Simulation summary

| Crystal | Symmetry | Theory | Fractional change in magnetic moment per fractional change in volume | K [GPa] |
|---|---|---|---|---|
| IrCrTi2 | P4/mmm | DFT-r2SCAN | 3.28 | 187 |
| Mn3Si (trimanganese silicide) | I4/mmm | DFT-r2SCAN | 1.13 | 150 |
| Cd(VO)2(PO4)2 | Fdd2 | r2SCAN+U | 0.32 | 129 |
| V8NbHf3 | R3m | DFT-r2SCAN | 6.02 | 118 |
| Ti3Fe8Pt | P3m1 | DFT-r2SCAN | 1.10 | 154 |
| Pd6MnSc | P4/mmm | DFT-r2SCAN | 0.23 | 159 |
| PbAgCe | P63mc | DFT-r2SCAN | -0.05 | 60.2 |
| ZnCoFeNb | F-43m | DFT-r2SCAN | 1.84 | 156 |